Simulation summary

formula; space group; theory; result
BiPO4 (bismuth phosphate); Cmmm, no. 65; PBE; "conventional cell volume 143.2 Å³; number of atoms in the cell 12; volume per atom 11.93 Å³"
lead zirconium titanium oxide Pb3ZrTi2O9; P-3m1, no. 164; PBE; "unit cell volume 200.4 Å³; number of formula units Z 1"
BeGaAsTe; R3m, no. 160; r2SCAN+rVV10; "volume of the unit cell (hexagonal axes) 269.8 Å³; number of atoms in the cell 12; volume per atom 22.48 Å³"
calcium magnesium tin oxide CaMgSn2O6; R3, no. 146; vdW-DF3-opt2; "cell volume V (hexagonal axes) 373.0 Å³; number of formula units Z 3"
Pu; P63/mmc; r2SCAN; "unit cell volume 203.0 Å³; number of atoms in the cell 8"
GaAlNAs; P3m1; PET-OMat-S (machine-learned potential); "volume of the unit cell 66.11 Å³; number of atoms in the cell 4"
intermetallic CaMgSn; P4/nmm, no. 129; LDA; "unit cell volume 156.8 Å³; number of atoms in the cell 6; volume per atom 26.14 Å³"
Mg3VS4; P-6m2; r2SCAN+rVV10; "volume of the unit cell 272.5 Å³; number of atoms in the cell 16"